Calculated properties

1. RbHg2GaTe4 [No. 23]: PBEsol unit-cell volume 568.4 Å³, number of atoms in the cell 16, volume per atom 35.53 Å³
2. La6Fe2Zn [No. 71]: r2SCAN cell volume V 1055 Å³, number of formula units Z 4
3. PtS [No. 131]: PBEsol cell volume (Z = 2) 73.20 Å³, volume per atom 18.30 Å³
4. MgGa3 [No. 221]: r2SCAN unit cell volume 71.00 Å³, number of formula units Z 1
5. NiTaP2 [No. 62]: PBE unit cell volume 220.8 Å³, number of formula units Z 4
6. Zr3Fe2Cu [No. 123]: SevenNet-0 (machine-learned potential) unit cell volume 99.63 Å³, number of formula units Z 1, volume per atom 16.61 Å³
7. ZnTe [F-43m]: SevenNet-l3i5 (machine-learned potential) conventional cell volume 236.7 Å³, number of atoms in the cell 8, volume per atom 29.59 Å³
8. HgSe [No. 136]: HSE06 unit cell volume 249.5 Å³, number of atoms in the cell 8, volume per atom 31.19 Å³
9. CsTbSiS4 [No. 19]: r2SCAN+rVV10 unit cell volume (Z = 4) 740.3 Å³
10. B1 HgTe: PBE conventional cell volume 231.4 Å³, number of formula units Z 4
11. LaAuSn [No. 186]: r2SCAN unit-cell volume 158.3 Å³, number of atoms in the cell 6, volume per atom 26.39 Å³
12. PbCdS2 [No. 8]: PBEsol unit cell volume 897.0 Å³, number of atoms in the cell 32